Task: estimate the DFT-HSE06 result for intermetallic Nb3Pt2 in No. 139.
Answer: unit cell volume (10 atoms) 164.3 Å³

Q: What does DFT-r2SCAN give for nickel tin telluride (NiSnTe) in No. 198?
A: The cell volume is 252.4 Å³, the number of atoms in the cell is 12 and the volume per atom is 21.03 Å³.

Q: What does DFT-r2SCAN give for lithium beryllium antimonide (LiBeSb) in No. 216?
A: The cell volume (Z = 4) is 219.1 Å³.

Q: What does DFT-r2SCAN give for Pd2Rh2SbAs in No. 99?
A: The unit-cell volume is 99.54 Å³ and the number of formula units Z is 1.

Task: estimate the DFT (LDA) result for NiCaGeSi2 in No. 107.
Answer: unit-cell volume (Z = 2) 160.2 Å³

Q: What does MACE-MPA-0 (machine-learned potential) give for LaCsSe2O8 in No. 164?
A: The conventional cell volume is 271.6 Å³ and the number of atoms in the cell is 12.

Q: What does vdW-DF-cx give for Zn4MgS4Se in No. 160?
A: The unit-cell volume (hexagonal axes) is 638.1 Å³ and the number of formula units Z is 3.

Task: estimate the DFT-PBEsol result for barium palladium silicide (BaPdSi2) in No. 166.
Answer: cell volume V (hexagonal axes, Z = 3) 262.5 Å³

Q: What does DFT-r2SCAN give for scandium titanium nitride (Sc4TiN5) in No. 87?
A: The conventional cell volume is 218.0 Å³, the number of atoms in the cell is 20 and the volume per atom is 10.90 Å³.

Q: What does PET-OMat-S (machine-learned potential) give for LiSbSeS in No. 6?
A: The unit cell volume is 186.2 Å³ and the number of atoms in the cell is 8.

Q: What does PET-OMat-S (machine-learned potential) give for silver iodide (AgI3) in No. 166?
A: The volume of the unit cell (hexagonal axes, Z = 3) is 489.5 Å³ and the volume per atom is 40.79 Å³.

Task: estimate the r²SCAN+U result for potassium strontium plutonium oxide (K2Sr2PuO6) in No. 12.
Answer: volume of the unit cell 416.7 Å³, number of formula units Z 2 and volume per atom 18.94 Å³

Q: What does DFT-HSE06 give for intermetallic Ta2Co3Cu in No. 166?
A: The cell volume (hexagonal axes) is 226.6 Å³ and the number of atoms in the cell is 18.

Q: What does SOGGA give for Mg2Zr2PdAuIn2 in P-4m2?
A: The unit-cell volume is 153.4 Å³ and the number of atoms in the cell is 8.

Q: What does DFT-PBEsol give for anti-Ruddlesden-Popper Sr4Sb2O in No. 139?
A: The conventional cell volume is 417.3 Å³ and the number of formula units Z is 2.

Task: estimate the r²SCAN+U result for nickel chromium fluoride (NiCrF6) in No. 225.
Answer: unit cell volume (32 atoms) 441.0 Å³